{"compound": "Ti2HfC2N", "space_group": "I4mm", "system": "on the lattice of Ti2VC2N", "method": "PBEsol", "(ρλ)_c [10⁻¹⁶ Ω m²]": 10.80}
{"compound": "D022 TaAl₃", "space_group": "I4/mmm", "system": "P = 6 GPa", "method": "PBEsol", "(ρλ)_c [10⁻¹⁶ Ω m²]": 43.43}